DFT results

Task: estimate the mBEEF result for MoReTe<sub>4</sub> (space group P-6m2, No. 187) (remark: another spin order may be lower).
Answer: net magnetic moment 0.86 μB/formula unit

Q: What does DFT-r2SCAN give for Sc3ON2 (space group Immm)?
A: The M<sub>tot</sub> per f.u. is 0.00 μ_B.

Q: What does DFT-r2SCAN give for CoFe<sub>3</sub>O<sub>6</sub> (space group R-3, No. 148)?
A: The total spin moment is 0.00 μB per formula unit.

Q: What does r²SCAN+rVV10 give for Cs<sub>2</sub>OsCl<sub>6</sub> (space group I4/mmm, No. 139)?
A: The magnetic moment per formula unit is 0.00 μB.

Q: What does DFT-r2SCAN give for Y<sub>2</sub>Co<sub>3</sub>NiAs<sub>4</sub> (space group P-4m2, No. 115)?
A: The total spin moment is 0.00 μB per formula unit.

Task: estimate the DFT-PBEsol result for LiCaFeAs2 (space group P4/nmm) (remark: the magnetic order is undecided).
Answer: total spin moment 0.00 μB per formula unit

Q: What does DFT-r2SCAN give for NbF3 (space group Ibam)?
A: The total spin moment is 0.00 μB per formula unit.

Task: estimate the DFT-r2SCAN result for Th<sub>3</sub>NbIn<sub>2</sub>Sn<sub>3</sub> (space group Cmcm, No. 63).
Answer: magnetic moment 0.00 μB per formula unit

Q: What does DFT-r2SCAN give for Ni<sub>3</sub>Cu<sub>2</sub>Al<sub>5</sub> (space group R-3m, No. 166)?
A: The magnetic moment is 0.00 μB/formula unit.

Task: estimate the DFT-r2SCAN result for Ca2Co15Br2 (space group P-3) (remark: the magnetic order is undecided).
Answer: total spin moment 26.95 μB/formula unit

Task: estimate the r²SCAN+rVV10 result for LaBiRuO<sub>5</sub> (space group P-1, No. 2).
Answer: net magnetic moment 0.00 μB per formula unit

Q: What does DFT-r2SCAN give for RaNi2Ge (space group P63/mmc)?
A: The total magnetic moment is 0.00 μB per formula unit.

Q: What does DFT-r2SCAN give for CaPd<sub>5</sub> (space group P6/mmm, No. 191)?
A: The magnetic moment is 0.00 μB/formula unit.

Q: What does r²SCAN+D4 give for SF<sub>2</sub> (space group C2, No. 5)?
A: The total spin moment is 0.00 μB/formula unit.

Q: What does DFT-r2SCAN give for SmPdAu<sub>2</sub> (space group I4/mmm, No. 139) (remark: 4f moments left out)?
A: The magnetic moment per formula unit is 0.00 μB.

Task: estimate the r²SCAN+rVV10 result for Tl<sub>2</sub>Hf<sub>3</sub>Se<sub>4</sub>Br<sub>6</sub> (space group P-3, No. 147).
Answer: magnetic moment 0.00 μB/formula unit

Q: What does HSEsol give for kesterite-type copper zinc germanium sulfide?
A: The magnetic moment per formula unit is 0.00 μB.

Task: estimate the DFT-HSE06 result for Hg<sub>2</sub>CrAl<sub>3</sub>O<sub>8</sub> (space group R-3m, No. 166) (remark: another spin order may be lower).
Answer: magnetic moment per formula unit 3.00 μB

Task: estimate the DFT-r2SCAN result for LiMgAlSe<sub>3</sub> (space group P2<sub>1</sub>, No. 4).
Answer: net magnetic moment 0.00 μB per formula unit

Task: estimate the DFT-r2SCAN result for La5Si3O (space group I4/mcm).
Answer: total spin moment per formula unit 1.09 μB

Q: What does DFT-r2SCAN give for double perovskite Nd<sub>2</sub>MgTiO<sub>6</sub> (remark: 4f moments left out)?
A: The total magnetic moment is 0.00 μB/formula unit.

Task: estimate the r²SCAN+rVV10 result for Lu<sub>2</sub>S<sub>3</sub> (space group Pnma, No. 62).
Answer: magnetic moment per formula unit 0.00 μB

Q: What does SCAN give for VFeS<sub>2</sub>F<sub>2</sub> (space group Pmm2, No. 25) (remark: another spin order may be lower)?
A: The M<sub>tot</sub> per f.u. is 4.43 μ_B.

Q: What does DFT-PBEsol give for hexagonal InFeO<sub>3</sub> (remark: not the ground state)?
A: The magnetic moment is 2.69 μB/formula unit.